DFT results

ordered HgS0.75Se0.25 (space group P3m1, no. 156) was studied in GGA-PBEsol (remark: doubtful: two programs disagree under PBEsol), where its phonon thermal conductivity perpendicular to the c-axis at 300 K equals 0.979 W m⁻¹ K⁻¹ and its phonon thermal conductivity along the c-axis at 300 K equals 0.731 W m⁻¹ K⁻¹.